Simulation summary

[DFT (r2SCAN)] amorphous Co70Si13B12P5 (remark: a learned potential made the glass): S_vib(300 K) = 3.01 k_B per atom, E_ZPE = 48.0 meV atom⁻¹
[DFT (r2SCAN)] ScMg3 in Pm-3m: convex hull distance ΔE_hull = 0.0 meV atom⁻¹, cohesive energy E_c = 2.32 eV atom⁻¹, total density of states (TDOS) at E_F = 0.97 per eV per atom, γ_band = 9.16 mJ/(mol K²), mass density = 2.14 g/cc
[DFT (r2SCAN)] BiCa2Pt4Sn3 in P-4m2: convex hull distance ΔE_hull = 97 meV atom⁻¹, cohesive energy E_c = 4.60 eV atom⁻¹, total density of states (TDOS) at E_F = 0.43 per eV per atom, γ_band = 10.2 mJ/(mol K²), mass density = 10.23 g/cc, formation energy E_f calculated with spin–orbit coupling (SOC) = -0.660 eV atom⁻¹
[DFT (r2SCAN)] antiperovskite CSc3Sn: convex hull distance ΔE_hull = 0.0 meV atom⁻¹, cohesive energy E_c = 5.49 eV atom⁻¹, total density of states (TDOS) at E_F = 0.51 per eV per atom, γ_band = 6.00 mJ/(mol K²), mass density = 4.77 g/cc, formation energy E_f calculated with spin–orbit coupling (SOC) = -0.898 eV atom⁻¹
[r²SCAN+U] Ca2ZrMoO6 in P21/c: heat capacity at constant volume (50 K) = 24 J/(mol K), heat capacity at constant volume (100 K) = 81 J/(mol K), heat capacity at constant volume (200 K) = 160 J/(mol K), heat capacity at constant volume (298 K) = 198 J/(mol K), heat capacity at constant volume (600 K) = 234 J/(mol K), heat capacity at constant volume (1000 K) = 244 J/(mol K)
[DFT (r2SCAN)] CdGaPr in P-62m: convex hull distance ΔE_hull = 9 meV atom⁻¹, total density of states (TDOS) at E_F = 0.13 per eV per atom, γ_band = 0.93 mJ/(mol K²), mass density = 7.42 g/cc
[DFT (r2SCAN)] CsMn5Se8 in C2/m: convex hull distance ΔE_hull = 19 meV atom⁻¹, cohesive energy E_c = 3.52 eV atom⁻¹, total density of states (TDOS) at E_F = 0.48 per eV per atom, γ_band = 15.7 mJ/(mol K²), mass density = 5.33 g/cc
[PET-OMAD-S (machine-learned potential)] AsB5N4 in I-4: S at 298.15 K = 61.34 J/(mol K)
[PBEsol+DMFT] Au2Ti in I4/mmm, ε_[100] = +1.6%, uniaxial: Sommerfeld coefficient γ = 8.175 mJ/(mol K²)
[r²SCAN, harmonic, at constant volume] InNb6Si in F4132: harmonic heat capacity C_V at 298 K (r2SCAN) = 188.8 J/(mol K)
[DFT (r2SCAN)] Nb4SnC2Sb in P-6m2: convex hull distance ΔE_hull = 35 meV atom⁻¹, cohesive energy E_c = 6.32 eV atom⁻¹, total density of states (TDOS) at E_F = 0.53 per eV per atom, γ_band = 10.00 mJ/(mol K²), mass density = 8.29 g/cc, formation energy E_f calculated with spin–orbit coupling (SOC) = -0.478 eV atom⁻¹
[r²SCAN+rVV10] Ba4Br2SnTe in P2/m: convex hull distance ΔE_hull = 51 meV atom⁻¹, cohesive energy E_c = 3.96 eV atom⁻¹, total density of states (TDOS) at E_F = 0.17 per eV per atom, γ_band = 3.20 mJ/(mol K²), mass density = 4.78 g/cc, formation energy E_f calculated with spin–orbit coupling (SOC) = -1.730 eV atom⁻¹